DFT results

| Formula | Symmetry | Theory | Energy of the self-trapped hole level above the valence band maximum [eV] | Hole self-trapping energy [eV] |
|---|---|---|---|---|
| Ti(CO3)2 | P21/c | r2SCAN+rVV10 | 1.92 | 0.72 |